First-principles data

Calculations on Li on Mg's site in CaMgGe2O6 [C2/c] with r2SCAN with HSE06 band edges yield a zero-phonon line for electron capture in charge state 0 of 3.65 eV, a relaxation energy for electron capture in charge state 0 of 1.20 eV, an average phonon energy ⟨ħω⟩ for electron trapping at a defect of charge 0 of 61 meV, a lower-bound Huang-Rhys factor for capture of an electron by the defect with charge 0 of 19.6, a classical barrier height E_b for radiationless electron capture at defect charge 0 of 1.25 eV and a photoluminescence peak energy for radiative recombination of a conduction-band electron with the defect in charge state 0 of 2.45 eV.

Calculations on a hydrogen-for-selenium substitution (H_Se) in 2H-WSe₂ [P6₃/mmc, No. 194] with DD-RSH-CAM yield a zero-phonon line (ZPL) for hole capture at q = -1 of 1.09 eV, a Franck–Condon relaxation energy on hole trapping by the -1 charge state of 0.24 eV, an average phonon energy ⟨ħω⟩ for hole trapping at a defect of charge -1 of 55 meV, a classical energy barrier for hole capture by multiphonon emission at charge -1 of 0.78 eV, a luminescence peak if a centre of charge -1 captures a hole radiatively of 0.86 eV and an emission FWHM at 300 K for hole capture in charge state -1 of 0.30 eV.

Calculations on a silicon-for-aluminum substitution (Si_Al) in barium aluminum niobium oxide (Ba₂AlNbO₆) [Fm3̄m, No. 225] with r2SCAN with HSE06 band edges (remark: further charges may be stable) yield a zero-phonon line (ZPL) for hole capture at q = 0 of 3.87 eV, a Franck–Condon relaxation energy on hole trapping by the 0 charge state of 0.84 eV, an average phonon energy ⟨ħω⟩ for hole trapping at a defect of charge 0 of 79 meV, a lower bound to the Huang-Rhys S factor for hole capture at a centre in charge state 0 of 10.6, a classical energy barrier for hole capture by multiphonon emission at charge 0 of 2.75 eV and a luminescence peak if a centre of charge 0 captures a hole radiatively of 3.03 eV.

Calculations on interstitial aluminum (Alᵢ) in ordered In₀.₂₅Al₀.₇₅As [P4̄3m, No. 215] with r2SCAN with HSE06 band edges (remark: further charges may be stable) yield a zero-phonon line for electron capture in charge state +2 of 1.09 eV, a relaxation energy for electron capture in charge state +2 of 0.37 eV, a photoluminescence peak energy for radiative recombination of a conduction-band electron with the defect in charge state +2 of 0.72 eV and a luminescence band width at 300 K for capture of an electron by the defect with charge +2 of 0.33 eV.

Calculations on an oxygen-for-fluorine substitution (O_F) in BaSiF₆ [R3̄m, No. 166] with r2SCAN with HSE06 band edges yield a zero-phonon line for electron capture in charge state 0 of 5.75 eV.

Calculations on an indium-on-silver antisite (In_Ag) in delafossite InAgO₂ [R3̄m, No. 166] with r2SCAN with HSE06 band edges (remark: further charges may be stable) yield a zero-phonon line for electron capture in charge state +2 of 0.97 eV, a relaxation energy for electron capture in charge state +2 of 0.24 eV, an average phonon energy ⟨ħω⟩ for electron trapping at a defect of charge +2 of 57 meV, a lower-bound Huang-Rhys factor for capture of an electron by the defect with charge +2 of 4.3, a classical barrier height E_b for radiationless electron capture at defect charge +2 of 0.53 eV and a photoluminescence peak energy for radiative recombination of a conduction-band electron with the defect in charge state +2 of 0.72 eV.

Calculations on interstitial aluminum (Alᵢ) in magnesium aluminum sulfide (MgAl₂S₄) [R3̄m, No. 166] with r2SCAN+rVV10 with HSE06 band edges (remark: further charges may be stable) yield a zero-phonon line for electron capture in charge state +2 of 1.85 eV, a relaxation energy for electron capture in charge state +2 of 0.84 eV, an average phonon energy ⟨ħω⟩ for electron trapping at a defect of charge +2 of 39 meV, a lower-bound Huang-Rhys factor for capture of an electron by the defect with charge +2 of 21.8, a classical barrier height E_b for radiationless electron capture at defect charge +2 of 0.30 eV and a photoluminescence peak energy for radiative recombination of a conduction-band electron with the defect in charge state +2 of 1.00 eV.

With r2SCAN with HSE06 band edges, we obtain for a carbon-for-nitrogen substitution (C_N) in SrSi₇N₁₀ [Pc, No. 7] (2a site at (0.63, 0.13, 0.3)) a zero-phonon line for electron capture in charge state 0 of 3.54 eV, a relaxation energy for electron capture in charge state 0 of 1.21 eV, an average phonon energy ⟨ħω⟩ for electron trapping at a defect of charge 0 of 75 meV, a lower-bound Huang-Rhys factor for capture of an electron by the defect with charge 0 of 16.1, a classical barrier height E_b for radiationless electron capture at defect charge 0 of 1.13 eV and a photoluminescence peak energy for radiative recombination of a conduction-band electron with the defect in charge state 0 of 2.34 eV.

With r2SCAN with HSE06 band edges, we obtain for interstitial O in ZnSc2O4 [Fd-3m] (remark: further charges may be stable) a zero-phonon line (ZPL) for hole capture at q = -2 of 2.91 eV, a Franck–Condon relaxation energy on hole trapping by the -2 charge state of 1.08 eV, an average phonon energy ⟨ħω⟩ for hole trapping at a defect of charge -2 of 58 meV, a lower bound to the Huang-Rhys S factor for hole capture at a centre in charge state -2 of 18.5, a classical energy barrier for hole capture by multiphonon emission at charge -2 of 0.78 eV and a luminescence peak if a centre of charge -2 captures a hole radiatively of 1.83 eV.

With r2SCAN with HSE06 band edges, we obtain for an indium-on-strontium antisite (In_Sr) in strontium indium tantalum oxide (Sr₂InTaO₆) [P2₁/c, No. 14] a zero-phonon line (ZPL) for hole capture at q = -1 of 3.23 eV, a Franck–Condon relaxation energy on hole trapping by the -1 charge state of 1.20 eV, an average phonon energy ⟨ħω⟩ for hole trapping at a defect of charge -1 of 42 meV, a lower bound to the Huang-Rhys S factor for hole capture at a centre in charge state -1 of 28.7, a classical energy barrier for hole capture by multiphonon emission at charge -1 of 0.86 eV and a luminescence peak if a centre of charge -1 captures a hole radiatively of 2.03 eV.

With r2SCAN with HSE06 band edges, we obtain for an erbium-for-zirconium substitution (Er_Zr) in RbZr₂P₃O₁₂ [R3̄c, No. 167] (remark: further charges may be stable) a zero-phonon line for electron capture in charge state 0 of 4.83 eV, a relaxation energy for electron capture in charge state 0 of 1.52 eV, an average phonon energy ⟨ħω⟩ for electron trapping at a defect of charge 0 of 82 meV, a classical barrier height E_b for radiationless electron capture at defect charge 0 of 1.82 eV, a photoluminescence peak energy for radiative recombination of a conduction-band electron with the defect in charge state 0 of 3.32 eV and a luminescence band width at 300 K for capture of an electron by the defect with charge 0 of 0.87 eV.

With r2SCAN with HSE06 band edges, we obtain for a magnesium-for-indium substitution (Mg_In) in lanthanum indium oxide (La₃InO₆) [Cmc2₁, No. 36] a zero-phonon line for electron capture in charge state 0 of 3.36 eV.

With r2SCAN with HSE06 band edges, we obtain for an aluminum vacancy defect (Vac_Al) in lanthanum magnesium aluminum sulfide (La₃MgAlS₇) [P6₃, No. 173] (remark: further charges may be stable) a zero-phonon line for electron capture in charge state +1 of 1.79 eV, a relaxation energy for electron capture in charge state +1 of 1.43 eV, an average phonon energy ⟨ħω⟩ for electron trapping at a defect of charge +1 of 19 meV, a lower-bound Huang-Rhys factor for capture of an electron by the defect with charge +1 of 76.2 and a classical barrier height E_b for radiationless electron capture at defect charge +1 of 0.02 eV.

Calculations on a manganese-for-zinc substitution (Mn_Zn) in α-V₂Zn₂O₇ [C2/c, No. 15] with r2SCAN with HSE06 band edges yield a zero-phonon line (ZPL) for hole capture at q = 0 of 2.34 eV.

With r2SCAN+rVV10 with HSE06 band edges, we obtain for a selenium vacancy defect (Vac_Se) in barium gallium selenide (BaGa₂Se₄) [Cccm, No. 66] (Wyckoff position 8l (0.24, 0.91, 0)) a zero-phonon line for electron capture in charge state +1 of 1.71 eV, a relaxation energy for electron capture in charge state +1 of 1.01 eV, an average phonon energy ⟨ħω⟩ for electron trapping at a defect of charge +1 of 17 meV, a lower-bound Huang-Rhys factor for capture of an electron by the defect with charge +1 of 59.3, a classical barrier height E_b for radiationless electron capture at defect charge +1 of 0.12 eV and a photoluminescence peak energy for radiative recombination of a conduction-band electron with the defect in charge state +1 of 0.70 eV.

Calculations on a sulfur-for-fluorine substitution (S_F) in zinc platinum fluoride (ZnPtF₆) [R3̄, No. 148] with r2SCAN with HSE06 band edges yield a zero-phonon line (ZPL) for hole capture at q = -1 of 3.48 eV, a Franck–Condon relaxation energy on hole trapping by the -1 charge state of 0.59 eV, an average phonon energy ⟨ħω⟩ for hole trapping at a defect of charge -1 of 36 meV, a lower bound to the Huang-Rhys S factor for hole capture at a centre in charge state -1 of 16.5, a classical energy barrier for hole capture by multiphonon emission at charge -1 of 3.51 eV and a luminescence peak if a centre of charge -1 captures a hole radiatively of 2.89 eV.

Calculations on a strontium vacancy defect (Vac_Sr) in Ruddlesden-Popper HfSr₂O₄ [I4/mmm, No. 139] with r2SCAN with HSE06 band edges (remark: further charges may be stable; The perfect crystal gains by a distortion that a defect or a carrier set off in another calculation, so it is probably unstable at 0 K, and these numbers are for the undistorted form) yield a zero-phonon line for electron capture in charge state -1 of 4.12 eV, a relaxation energy for electron capture in charge state -1 of 1.40 eV, an average phonon energy ⟨ħω⟩ for electron trapping at a defect of charge -1 of 43 meV, a lower-bound Huang-Rhys factor for capture of an electron by the defect with charge -1 of 32.3, a classical barrier height E_b for radiationless electron capture at defect charge -1 of 1.33 eV and a photoluminescence peak energy for radiative recombination of a conduction-band electron with the defect in charge state -1 of 2.73 eV.

With r2SCAN with HSE06 band edges, we obtain for a carbon-for-phosphorus substitution (C_P) in chalcopyrite MgGeP₂ a zero-phonon line for electron capture in charge state 0 of 1.75 eV, a relaxation energy for electron capture in charge state 0 of 0.34 eV, an average phonon energy ⟨ħω⟩ for electron trapping at a defect of charge 0 of 36 meV, a lower-bound Huang-Rhys factor for capture of an electron by the defect with charge 0 of 9.4, a classical barrier height E_b for radiationless electron capture at defect charge 0 of 1.49 eV and a photoluminescence peak energy for radiative recombination of a conduction-band electron with the defect in charge state 0 of 1.42 eV.

With r2SCAN+rVV10 with HSE06 band edges, we obtain for a magnesium vacancy defect (Vac_Mg) in magnesium mercury zinc selenide (Mg₂HgZnSe₄) [I4̄2m, No. 121] a zero-phonon line for electron capture in charge state +2 of 1.13 eV, a relaxation energy for electron capture in charge state +2 of 0.77 eV, an average phonon energy ⟨ħω⟩ for electron trapping at a defect of charge +2 of 17 meV, a lower-bound Huang-Rhys factor for capture of an electron by the defect with charge +2 of 45.5 and a classical barrier height E_b for radiationless electron capture at defect charge +2 of 0.04 eV.

With r2SCAN with HSE06 band edges, we obtain for an aluminum-for-germanium substitution (Al_Ge) in alpha-cristobalite GeO₂ (remark: further charges may be stable) a zero-phonon line for electron capture in charge state 0 of 3.07 eV, a relaxation energy for electron capture in charge state 0 of 1.22 eV, an average phonon energy ⟨ħω⟩ for electron trapping at a defect of charge 0 of 65 meV, a lower-bound Huang-Rhys factor for capture of an electron by the defect with charge 0 of 18.7, a classical barrier height E_b for radiationless electron capture at defect charge 0 of 0.70 eV and a photoluminescence peak energy for radiative recombination of a conduction-band electron with the defect in charge state 0 of 1.84 eV.

With r2SCAN with HSE06 band edges, we obtain for a fluorine-for-oxygen substitution (F_O) in lutetium bismuth oxide (LuBi₃O₆) [R3̄, No. 148] (18f site at (0.02, 0.17, 0.87)) a zero-phonon line (ZPL) for hole capture at q = 0 of 2.77 eV, a Franck–Condon relaxation energy on hole trapping by the 0 charge state of 1.48 eV, an average phonon energy ⟨ħω⟩ for hole trapping at a defect of charge 0 of 30 meV and a lower bound to the Huang-Rhys S factor for hole capture at a centre in charge state 0 of 50.2.

With HSE06, we obtain for Pt on Zr's site in ZrO2 [Pca21] a zero-phonon line (ZPL) for hole capture at q = -1 of 2.87 eV, a Franck–Condon relaxation energy on hole trapping by the -1 charge state of 1.61 eV, an average phonon energy ⟨ħω⟩ for hole trapping at a defect of charge -1 of 47 meV, a lower bound to the Huang-Rhys S factor for hole capture at a centre in charge state -1 of 34.2, a classical energy barrier for hole capture by multiphonon emission at charge -1 of 0.25 eV and a luminescence peak if a centre of charge -1 captures a hole radiatively of 1.26 eV.

With r2SCAN with HSE06 band edges, we obtain for interstitial O in TiSn3O8 [Immm] (remark: further charges may be stable) a zero-phonon line (ZPL) for hole capture at q = -2 of 2.29 eV, a Franck–Condon relaxation energy on hole trapping by the -2 charge state of 1.44 eV, an average phonon energy ⟨ħω⟩ for hole trapping at a defect of charge -2 of 41 meV, a lower bound to the Huang-Rhys S factor for hole capture at a centre in charge state -2 of 35.1, a classical energy barrier for hole capture by multiphonon emission at charge -2 of 0.13 eV and a luminescence peak if a centre of charge -2 captures a hole radiatively of 0.85 eV.

Calculations on interstitial oxygen (Oᵢ) in lithium tantalum oxide (Li₇TaO₆) [R3, No. 146] with r2SCAN with HSE06 band edges yield a zero-phonon line (ZPL) for hole capture at q = -1 of 3.16 eV, a Franck–Condon relaxation energy on hole trapping by the -1 charge state of 2.07 eV, an average phonon energy ⟨ħω⟩ for hole trapping at a defect of charge -1 of 39 meV, a lower bound to the Huang-Rhys S factor for hole capture at a centre in charge state -1 of 52.5 and a luminescence peak if a centre of charge -1 captures a hole radiatively of 1.09 eV.